First-principles data

| Compound | Space group | Theory | Remark | C46 [GPa] |
|---|---|---|---|---|
| C6H8CuIN2 | P21/c, monoclinic | r2SCAN+rVV10 | elastically unstable | -3.0 |